DFT-LDA predicts that the (010) face of monoclinic Cd2Rb2OSe2 [C2/m, no. 12] (10.6-Å-thick slab) has a theoretical band gap of 1.35 eV. GGA-PBEsol gives trigonal CuIr2Ti3 [P-3m1, no. 164] a density of states within about 0.2 eV of the Fermi level of 0.791 states/eV per atom. r²SCAN gives tetragonal BiInPt2Hf2 [I-42d, no. 122] (T = 600 K) a lattice thermal conductivity of 4.2 W/(m K), an isotopically pure lattice thermal conductivity of 4.2 W/(m K), a lattice thermal conductivity in 100 nm grains of 2.8 W/(m K), a lattice thermal diffusivity of 2.3 mm²/s, an isochoric heat capacity of 1.87 MJ/(m³ K) and a heat capacity weighted anharmonic linewidth percent of frequency of 1.1. r²SCAN+rVV10 predicts that an Al3Sc(111)/TaN-ended TaN(11−21) (ε-TaN structure) stack (remark: this method failed its lab check) has a work of separation of 2.36 J/m², a work of adhesion (at most twice the metal's surface energy) of 2.36 J/m² and a contact angle of 55 degrees. HSE06+SOC predicts that tetragonal SnMg2SiAs4 [I-4, no. 82] has a undoped Seebeck coefficient (900 K) of -420 μV/K. r²SCAN+rVV10 predicts that the MnIr(101)/BaGeO3(001) interface (remark: this method failed a lab check: work of separation) has a work of separation of 1.13 J/m². HSE06+SOC gives free holes in monoclinic Ge2SeS3 [Cm, no. 8] a highest power factor over relaxation time (300 K) of 16 ×10¹⁰ W/(m K² s), a highest power factor over relaxation time (600 K) of 29 ×10¹⁰ W/(m K² s) and a highest power factor over relaxation time (900 K) of 32 ×10¹⁰ W/(m K² s). r²SCAN gives tetragonal SnIn2ZnP4 [I-42m, no. 121] a hole mass (in the ab plane) of 0.44 m_e and a hole mass (along c) of 0.45 m_e. r²SCAN predicts that Sm2TiO5 [Pnma] has a bulk modulus of 142 GPa. r²SCAN+U shifted to the HSE06 gap predicts that monoclinic CrNa2F4 [P21/c, no. 14] has a refractive index at 589 nm (along b) of 1.44, a refractive index at 589 nm (at 26° from c) of 1.44 and a refractive index at 589 nm (at 23° from a) of 1.47. r²SCAN predicts that Cu as a dilute alloying solute in cubic GaSc3N [Pm-3m, no. 221] (remark: it replaces Ga; with a chemical potential of -2.04 eV for the replaced atom) has a heat of solution from its element of -0.65 eV. r²SCAN gives CsBiNb2O7 [Pmc21] an elastic constant (C11) of 81.0 GPa, an elastic constant (C12) of 39.7 GPa, an elastic constant (C13) of 38.0 GPa, an elastic constant (C22) of 144 GPa, an elastic constant (C23) of 33.4 GPa and an elastic constant (C33) of 133 GPa. r²SCAN predicts that the (10-10) face of alpha-aluminum arsenate (terminated by a half layer of AlAs, with 2 O beneath) has a mean surface energy of 1.25 J/m², a filled surface states above valence top of 2.12 eV, an empty surface states below conduction bottom of 0.21 eV and a mean tensile surface stress averaged over directions of 1.0 N/m. r²SCAN predicts that orthorhombic IrGe [Pnma, no. 62] (T = 300 K) has a median speed (heat carriers along the worst direction) of 1.4 km/s and a median lifetime (heat carriers along the worst direction) of 8.4 ps. GGA-PBEsol gives tetragonal CdRbPO4 [I-4, no. 82] (remark: doubtful) a hole mass (harmonic mean over directions) of 5.844 m_e. r²SCAN predicts that the 119Sn Mössbauer effect in orthorhombic SnVSb [Fddd, no. 70] has an isomer shift against CaSnO3 or SnO2 (Sn) of 2.15 mm/s, a quadrupole splitting (Sn) of 1.24 mm/s, a field gradient Vzz (Sn) of -14.5 ×10²¹ V/m² and a field gradient's asymmetry (Sn) of 0.43.